Computed values

[r²SCAN] intermetallic SrIr2Sn2 (space group No. 129): interband ε2 (0.5 eV) = 58, interband ε2 (0.75 eV) = 54, interband ε2 (1 eV) = 37, interband ε2 (1.25 eV) = 30, interband ε2 (1.5 eV) = 25, interband ε2 (2 eV) = 14
[r2SCAN+rVV10] hafnium diboride (0001)/CaCd2Sb2(0001) stack (remark: this method failed a lab check: work of separation): work of separation = 2.36 J/m²
[r2SCAN+U] K2NiO2 (potassium nickel oxide) (space group No. 139), (001) surface, outermost layer K, subsurface O: tensile surface stress averaged over directions = 0.7 N/m
[r²SCAN] As3Hg2SbSn2 (space group No. 5): bulk modulus = 51 GPa
[HSE06, on the structure from r2SCAN+rVV10, of the electrons alone, at long wavelengths] TlGa2I3 (thallium gallium iodide) (space group No. 11): birefringence in HSE06 = 0.101, refractive index in HSE06 = 2.728
[r²SCAN] NaCeClF4 (space group C2/m): energy above hull = 62 meV/atom, cohesive energy = 4.80 eV/atom, density = 3.60 g/cm³
[r2SCAN+rVV10] C3H7ClOSn (space group P21/c), 119Sn Mössbauer spectrum: isomer shift against CaSnO3 or SnO2 (Sn) = 3.30 mm/s, quadrupole splitting (Sn) = 2.00 mm/s, field gradient Vzz (Sn) = -23.8 ×10²¹ V/m², field gradient's asymmetry (Sn) = 0.26
[DFT-LDA] CuGeP2 (space group No. 122): lowest optical phonon at the zone centre (negative if imaginary) = 99.44 cm⁻¹
[HSE] S3SeW2 (space group No. 187): calculated least direct gap = 1.39 eV
[r2SCAN with HSE06 band edges] Ru3Al2Si3 (ruthenium aluminum silicide) (space group No. 2), Ru-on-Al antisite, lattice site 2i, frac. coords [0.05, 0.64, 0.27]: zero phonon line (electron capture at charge -1) = 0.43 eV, relaxation energy (electron capture at charge -1) = 0.27 eV, mean phonon energy (electron capture at charge -1) = 21 meV, classical barrier to nonradiative capture (electron capture at charge -1) = 0.02 eV
[r2SCAN+rVV10 shifted to the HSE06 gap] C12H32Er2O22 (space group P-1): refractive index at long wavelengths = 1.57, electronic permittivity = 2.48, refractive index at 589 nm = 1.59, birefringence at long wavelengths = 0.038, birefringence at 589 nm = 0.041, Abbe number = 67
[r2SCAN with HSE06 band edges] Bi3(TeO6)(BO3) (space group P63), Sn on Bi's site: emission width at 300 K (hole capture at charge -1) = 0.63 eV
[r2SCAN+rVV10] meridianiite-type MgCrO4·11H2O: mean Bader charge (Mg) = 1.78 e, mean Bader charge (Cr) = 2.19 e, mean Bader charge (O) = -1.20 e, mean Bader charge (H) = 0.64 e
[r²SCAN] FrCuF3 (francium copper fluoride) (space group No. 127): formation energy = -2.3 eV/atom
[r²SCAN] intermetallic Sc5MgCo4 (space group No. 123): reflectance (450 nm) = 51 %, reflectance (550 nm) = 46 %, reflectance (633 nm) = 45 %, reflectance (650 nm) = 45 %
[r²SCAN] CsCl-type CoFe, under biaxial strain of +2.4% in the (110) plane: magnetic moment = 2.4 μB/atom [observed: unstrained CoFe (Pm-3m): saturation moment per atom 2.4 μB (nearly complete atomic order)]
[r2SCAN with HSE06 band edges] trigonal O2SY2, Zr substituting for Y: transition level above valence band (+1/0) = 3.50 eV, transition level below conduction band (+1/0) = 0.64 eV
[r²SCAN] Ag2BiZnF8 (silver bismuth zinc fluoride) (space group No. 10): bulk modulus = 35 GPa
[r2SCAN+U+rVV10] RbCoInCl6 (rubidium cobalt indium chloride) (space group No. 5): electron density of states mass = 4.9 m_e, effective density of conduction states at 300 K = 2.7e+20 per cm³, distance to the next conduction band of its spin = 0.70 eV, distance to the conduction bottom of the other spin = 0.69 eV, hole mass = 8.2 m_e, hole density of states mass = 6.9 m_e
[r2SCAN+rVV10] molybdenum trioxide (100)/YCuS2(100) stack, fit 2: work of separation = 0.552 J/m², shortest distance across = 2.28 Å, interface dipole = 0.845 eV
[HSE] BaF6Te (space group No. 14): calculated least direct gap = 6.57 eV
[r2SCAN+rVV10] Bi3Se4(0001)/Ta2GaC(0001) stack: shortest distance across = 2.40 Å
[r²SCAN] RbAcF4 (rubidium actinium fluoride) (space group No. 123): formation energy = -4.0 eV/atom
[r²SCAN] CuMg2GaSe4 (space group I-42m) (remark: signs depend on the cell's orientation): electrons' part of the Pockels coefficient (r63) = 0.45 pm/V, electrons' part of the Pockels coefficient (r41) = 0.49 pm/V